Calculations on the La-Pd-Ag compound La₃Pd₇Ag₂ in R3̄m with r2SCAN yield a colour CIELAB (L*) of 79, a colour CIELAB (a*) of 1, a colour CIELAB (b*) of 1 and a colour CIELAB (C*) of 2.